HgP2 (P-3m1) by r2SCAN+rVV10 → 5d orbital population per Hg atom (occupied states) 10, centroid of the occupied Hg 5d PDOS (E_VBM = 0) -6.10 eV, 3p orbital population per P atom (occupied states) 3.3, centroid of the occupied P 3p PDOS (E_VBM = 0) -4.82 eV
orthorhombic SnIrO₄ (Cmmm) by DFT (r2SCAN) → stiffness matrix element C44 85.2 GPa, stiffness matrix element C55 69.6 GPa, stiffness matrix element C66 30.5 GPa
monoclinic Na₅USe₅ (C2/m) by r2SCAN+rVV10 → U-site μ_spin magnitude (incl. SOC) 1.23 Bohr magnetons
Mn2Os2O7 (I4122) by r2SCAN+U → calculated band gap 0.60 eV
glassy SnO₂, tin-site tungsten (W_Sn), mean over sites by hybrid DFT (HSE06) (remark: this method failed its lab check; a learned potential made the glass; often metastable) → trap level Et − Ev (1+/2+) 2.76 eV, trap depth Ec − Et (1+/2+) -0.50 eV
monoclinic SrFeBP₂O₈(OH)₂ (C2/c) by r2SCAN+U and HSE06 → low-frequency dielectric constant 7.9
orthorhombic SrIr₂B₂ (Fddd), n-type carriers by r2SCAN + SOC (remark: The undoped crystal's own electrons and holes change the coefficient by 10 μV/K or more up to 10²¹ per cm³ at 300 K, up to 10²¹ at 600 K and up to 10²¹ at 900 K, and the second set's often at heavier doping and lower temperature too. Those values, of which some even have their sign reversed, hang on the overlap, and on giving electrons and holes the same relaxation time. r2SCAN can close a real gap. HSE06 gives these bands no gap) → Seebeck coefficient at 900 K and a carrier concentration of 1e+18 cm⁻³ 33 uV/K, Seebeck coefficient at 900 K and a carrier concentration of 1e+19 cm⁻³ 33 uV/K, Seebeck coefficient at 900 K and a carrier concentration of 1e+20 cm⁻³ 32 uV/K, Seebeck coefficient at 900 K and a carrier concentration of 1e+21 cm⁻³ 11 uV/K
bromellite (beryllium monoxide), beryllium-site vanadium, in the growth that favours it most by r2SCAN with HSE06 band edges → formation energy (EF = Eg/2) 2.94 eV
orthorhombic LuMn₂O₅ (Pbam) by hybrid DFT (HSE06) → calculated smallest direct band-gap energy Eg,dir 3.08 eV
cubic antiperovskite Sr₃BiN, strontium vacancy (V_Sr) by r2SCAN+rVV10 with HSE06 band edges (remark: further charges may be stable) → trap level Et − Ev (1−/1+) 0.02 eV, trap depth Ec − Et (1−/1+) 0.90 eV, trap level Et − Ev (2−/1−) 0.02 eV, trap depth Ec − Et (2−/1−) 0.90 eV
tetragonal Ni₅Zn₂Sn (I4/mmm) by DFT (r2SCAN) → stiffness matrix element C11 258 GPa, stiffness matrix element C12 117 GPa, stiffness matrix element C13 158 GPa, stiffness matrix element C33 218 GPa, stiffness matrix element C44 108 GPa, stiffness matrix element C66 80.7 GPa
MgYPtGe2 (I-4m2) by hybrid DFT (HSE06) → elastic modulus C33 194.5 GPa, elastic modulus C44 67.36 GPa, VRH Poisson's ratio 0.270, speed of sound (longitudinal, polycrystalline) 4.755 km s⁻¹, vt (polycrystal) 2.668 km s⁻¹, Debye temperature from elastic constants 333.6 K
orthorhombic FeSeS (Pmn2₁) by DFT (r2SCAN) → m*h,∥c 0.58 mₑ, hole mass along the a-axis 1.4 mₑ, hole effective mass along the b axis 1.5 mₑ
LaBr₃(11-20) [P6₃/m] with a La₂Si₂O₇(100) [P2₁/c] overlayer by r2SCAN+rVV10 → work of separation per unit area 0.330 J/m², minimum atom–atom distance between film and substrate 2.30 angstrom, interface dipole potential -1.25 eV
triclinic C₈H₈BrN₃O₂S (P-1) by r2SCAN+rVV10 → me* (26° from [100]) 5.2 mₑ, electron m* at 20° relative to [111] 9.4 mₑ, electron m* at 21° relative to [11−1] 17 mₑ
Sc2S3 (Fddd) by DFT (r2SCAN) → upper limit of the phonon spectrum 400 1/cm, highest longitudinal-optic mode frequency at the Brillouin zone centre 400 1/cm, phonon band centre 229 1/cm, Debye temperature from the mean lattice vibrational frequency 440 K, largest gap in the phonon spectrum 0 1/cm, phonon zero-point energy EZP 42.7 meV atom⁻¹
amorphous Si84Al16 oxide by r2SCAN+rVV10 (remark: a learned potential made the glass) → average Al Born effective charge Z* 2.64 e, average O Born effective charge Z* -1.61 e, average Si Born effective charge Z* 3.18 e
C14H14Br2NbO4 (C2/c) by r2SCAN+rVV10 → hole effective mass along the b axis 34 mₑ
cubic PbNbO₃ (Pm-3m) by r2SCAN+rVV10 → DOS near EF (about ±0.2 eV) 0.395 states/eV per atom
tetragonal SrTiN₂ (P4/nmm), nitrogen-site carbon (C_N), site 2a at 0.75 0.25 0 by r2SCAN with HSE06 band edges → number of unpaired spins in charge state +3 0.00, number of unpaired spins in charge state 0 1, number of unpaired spins in charge state -1 0.00
Zn₂V₂O₇(110) [C2/m] with a MgS(100) [Fm-3m] overlayer by r2SCAN+rVV10 → work of separation per unit area 0.839 J/m², minimum atom–atom distance between film and substrate 2.06 angstrom, interface dipole potential -0.220 eV
monoclinic PbGaPuO₅ (C2/c) by DFT (r2SCAN) → atomic volume 15.3 Å^3/atom
monoclinic Ca₂Cu₃Si₅ (Pm) by DFT (r2SCAN) → crystal density 4.17 g/cc, ΔE vs. competing phases 62 meV atom⁻¹, cohesive energy per atom 4.26 eV atom⁻¹, Fermi-level density of states 0.27 per eV per atom
orthorhombic ordered NiSe₀.₅S₀.₅ (Cmm2) by DFT (r2SCAN) (remark: without LO-TO splitting) → highest phonon wavenumber at q = 0 (without LO–TO splitting) 339 1/cm
rhombohedral Zn₂CoWO₆ (R3) by r2SCAN+U → E_hull 57 meV atom⁻¹, crystal density 7.26 g/cc
bixbyite In2O3 (Ia-3), Al on In's site next to Si on In's site by hybrid DFT (HSE06) → binding energy Eb (EF at midgap, > 0 is attractive) 0.17 eV, binding energy Eb (EF at the CBM, > 0 is attractive) 0.17 eV, binding energy Eb (neutral pair from neutral constituents, > 0 is attractive) 0.17 eV
tetragonal ScNb₂Pd₉ (I4/mmm) by DFT (r2SCAN) → lightness in the CIE L*a*b* color space 80, CIE a* -1, CIELAB b* -2, C* value in CIELAB color space 2
cubic V₆RhSi (Pm-3) by DFT (r2SCAN) → atomic volume 13.1 Å^3/atom
orthorhombic CaSc₂O₄ (calcium scandium oxide) (Cmcm), calcium vacancy (V_Ca) by r2SCAN with HSE06 band edges → PL band width W(300 K) for electron capture by the -1 state 0.68 eV
tetragonal CaAgGa₃ (I-4m2) by PET-MAD-S 1.6 (machine-learned potential) → formation enthalpy -0.42 eV atom⁻¹
SnN2F4 (P-1) by r2SCAN+rVV10 → E_hull 73 meV atom⁻¹, cohesive energy per atom 4.22 eV atom⁻¹, crystal density 3.38 g/cc, formation energy with SOC -1.846 eV atom⁻¹
praseodymium ruthenate pyrochlore by DFT (r2SCAN) → lattice vibrational free energy at 50 K 61 meV atom⁻¹, lattice vibrational free energy at 100 K 59 meV atom⁻¹, lattice vibrational free energy at 200 K 50 meV atom⁻¹, lattice vibrational free energy at 298 K 32 meV atom⁻¹, lattice vibrational free energy at 600 K -58 meV atom⁻¹, lattice vibrational free energy at 1000 K -234 meV atom⁻¹